{"formula": "Ta3CSe3", "sg": "R-3, #148", "xc": "r2SCAN+rVV10", "average QTAIM atomic volume of Ta [Å3]": 14.0, "average QTAIM atomic volume of C [Å3]": 12.1, "average QTAIM atomic volume of Se [Å3]": 24.9}
{"formula": "CuMnVO4 (111) surface", "sg": "Cmcm, #63", "case": "outermost layer half a plane of Mn, subsurface O", "xc": "r2SCAN+U", "surface relaxation Δz of the outer Mn atoms (relative to the slab center, outward positive) [Å]": -0.73}
{"formula": "YAlC", "sg": "Cmcm, #63", "xc": "r2SCAN + spin-orbit coupling", "remark": "The undoped crystal's own electrons and holes change the coefficient by 10 μV/K or more up to 10²¹ per cm³ at 300 K, up to 10²¹ at 600 K and up to 10²¹ at 900 K, and the second set's often at heavier doping and lower temperature too. Those values, of which some even have their sign reversed, hang on the overlap, and on giving electrons and holes the same relaxation time. r2SCAN can close a real gap. HSE06 gives these bands no gap", "a-axis electrical conductivity per relaxation time σ/τ of the undoped material at 300 K [×10¹⁸ per Ω m s]": 110, "a-axis electrical conductivity per relaxation time σ/τ of the undoped material at 600 K [×10¹⁸ per Ω m s]": 110, "a-axis electrical conductivity per relaxation time σ/τ of the undoped material at 900 K [×10¹⁸ per Ω m s]": 100, "undoped electrical conductivity over relaxation time along the b axis at 300 K [×10¹⁸ per Ω m s]": 130, "undoped electrical conductivity over relaxation time along the b axis at 600 K [×10¹⁸ per Ω m s]": 120, "undoped electrical conductivity over relaxation time along the b axis at 900 K [×10¹⁸ per Ω m s]": 120}
{"formula": "CaV2Ir2", "sg": "I4/mmm, #139", "xc": "r²SCAN", "magnetization M [μ_B/atom]": 0.00}
{"formula": "Ti6Mn5Rh", "sg": "Immm, #71", "xc": "r²SCAN", "calculated density [g/cc]": 6.70}
{"formula": "FePtP", "sg": "P4/nmm, #129", "xc": "GGA-PBEsol", "B0 [GPa]": 224}
{"formula": "P-43m Cu3VSe4(110) on Pbam Ca2SnO4(010)", "xc": "r2SCAN+rVV10", "d_min (film–substrate) [Å]": 1.85}
{"formula": "HfPt2Ag", "sg": "I4/mmm, #139", "xc": "PET-OMat-S (machine-learned potential)", "volume [Å^3/atom]": 16.8}
{"formula": "CaBi2", "sg": "I41/amd, #141", "xc": "r2SCAN+rVV10", "volume-normalized absorption cross section of a small nanosphere in water (400–700 nm) [μm²/μm³]": 19, "volume-normalized absorption cross section of a small nanosphere in water (700–1350 nm) [μm²/μm³]": 4.2}
{"formula": "C14H15NO3S", "sg": "P21, #4", "xc": "r2SCAN+rVV10", "E above hull [meV atom⁻¹]": 211, "E_coh per atom [eV/atom]": 4.87, "calculated density [g/cc]": 1.41}
{"formula": "MgGa2Se3Te", "sg": "P1, #1", "case": "uniaxial strain ε = +0.75% along [010]", "xc": "DD-RSH-CAM", "calculated smallest direct gap [eV]": 2.919}
{"formula": "3C-SiC", "case": "diffusion of Si-site As via Si vacancies, charge state +1", "xc": "r²SCAN", "remark": "In r2SCAN the search met a form with two or more host atoms on other elements' sites, 2.7 eV under the path's top; The program warned of excitonic_instability at the lowest form or on the highest hop, so an electronic state may not be the lowest; At the highest saddle the closed shell isn't the lowest electronic state; If the spin changes on the way, to 2 unpaired electrons, the barrier in r2SCAN could be as low as 5.59 eV; If the spin changes on the way, to 2 unpaired electrons, the barrier in HSE06 could be as low as 6.25 eV; this method missed its lab check", "3D migration barrier [eV]": 6.18}
{"formula": "Ag2Mn2Fe(PO4)3", "sg": "C2, #5", "xc": "r2SCAN+U", "mean atoms-in-molecules (AIM) charge on Ag [e]": 0.73, "mean atoms-in-molecules (AIM) charge on Mn [e]": 1.61, "mean atoms-in-molecules (AIM) charge on Fe [e]": 2.01, "mean atoms-in-molecules (AIM) charge on P [e]": 3.87, "mean atoms-in-molecules (AIM) charge on O [e]": -1.52}
{"formula": "SrEuTe2", "sg": "R-3m, #166", "xc": "r2SCAN+rVV10", "Eu quadrupolar coupling constant CQ (absolute value) [MHz]": 6.56, "highest pure quadrupole resonance frequency of europium [MHz]": 1.97, "Te-site Vzz [×10²¹ V/m²]": 0.01}
{"formula": "AgTe5", "sg": "Cmcm, #63", "xc": "r2SCAN+rVV10", "Ag-site Vzz [×10²¹ V/m²]": 1.96, "Ag-site field-gradient asymmetry parameter": 0.02}
{"formula": "InxMo1−xN (x = 0.875)", "sg": "P63mc, #186", "case": "statistically disordered mixed crystal", "xc": "r²SCAN", "volume [Å^3/atom]": 15.5}